With DFT (PBEsol), we obtain for Co2NiAl in P4/mmm (-1% uniaxial strain along [110]) a lowest optical-branch frequency at the BZ center (negative for an imaginary mode) of 190.5 1/cm.
With r2SCAN+U+rVV10, we obtain for MoOF in P3m1 a heat of formation of -2.13 eV per atom.
Calculations on O vacancy in HfZrO4 in Cmmm (site 4j at 0 0.19 0.5) with r2SCAN with HSE06 band edges (remark: further charges may be stable) yield a number of unpaired electrons (q = +2) of 0.00, a number of unpaired electrons (q = +1) of 1 and a number of unpaired electrons (q = 0) of 0.00.
With PET-OMat-S (machine-learned potential), we obtain for Sr2Au3Ge in R-3m a lowest optical-branch frequency at the BZ center (negative for an imaginary mode) of 14.76 1/cm.
With r2SCAN+SOC, we obtain for Hf2Nb2VC5 in R3m a density of states within about 0.4 eV of the Fermi energy of 0.327 states/eV per atom.
Calculations on Ta4Mo in I4/m with PET-OMAD-S (machine-learned potential) yield a polycrystalline shear modulus in the Voigt-Reuss-Hill approximation of 51.85 GPa, a Young's modulus (Voigt–Reuss–Hill average) of 142.6 GPa, an elastic constant C11 of 255.9 GPa, an elastic constant C12 of 163.2 GPa, an elastic constant C13 of 149.7 GPa and an elastic constant C33 of 275.9 GPa.
With r2SCAN meta-GGA, we obtain for Ca2LaAgSe4 in P2/m a r2SCAN band gap before spin-orbit correction of 1.32 eV.
Calculations on C12H10N2O7S2Zn2 in P-1 with r2SCAN+rVV10 yield an elastic tensor component C24 of -4.0 GPa, an elastic tensor component C25 of -2.2 GPa, an elastic tensor component C26 of -7.4 GPa, an elastic tensor component C34 of -7.1 GPa, an elastic tensor component C35 of -8.1 GPa and an elastic tensor component C36 of -3.1 GPa.
Calculations on Au4In4BiSb in P-3m1 (1 + 1 superlattice) with PET-MAD-S 1.6 (machine-learned potential) yield a mean atomic volume of 24.3 Å^3/atom.
Calculations on HfNI on HfSSe with r2SCAN+rVV10 yield a binding energy Eb of 14.70 meV/Å², an interface spacing of 3.632 Å and an interlayer dipole step of -0.111 eV.
With HSE06 hybrid DFT, we obtain for BaRuF6 in R-3 a calculated bandgap energy of 2.41 eV.
Calculations on a random alloy of V3SeTe3 in C2/m with r2SCAN meta-GGA yield an E_mix of 21.6 meV per atom, an Ω (regular solution model) of 0.201 eV per shared site, a crystallographic density Dx of 6.30 g/cm3 and an excess volume relative to Vegard's law of -0.1 %.
With CHGNet 0.3.0 (machine-learned potential), we obtain for Ba2HfFeO6 in Fm-3m a polycrystalline shear modulus in the Voigt-Reuss-Hill approximation of 52.18 GPa, a Young's modulus (Voigt–Reuss–Hill average) of 136.5 GPa, an elastic constant C11 of 169.0 GPa, an elastic constant C12 of 92.76 GPa, an elastic constant C44 of 64.40 GPa and a VRH Poisson's ratio of 0.307.
Calculations on V3O5 in P-1 with r2SCAN+U yield a K/μ of 2.28, a longitudinal wave velocity of 8.44 km s⁻¹, a transverse wave speed cT of 4.44 km s⁻¹, a mean acoustic wave velocity of 4.96 km s⁻¹, a Debye temperature of 679 K and an amorphous limit of the lattice thermal conductivity of 2.0 W/(m·K).
With r2SCAN meta-GGA, we obtain for BaSr2O3 in Fddd a heat of formation of -2.88 eV per atom.
Calculations on Pt2InGe in Pbcm with r2SCAN meta-GGA yield a spectral width of the indefinite-permittivity range of 0.30 eV and a ⟨ε2^inter⟩ (800–2500 nm) of 33.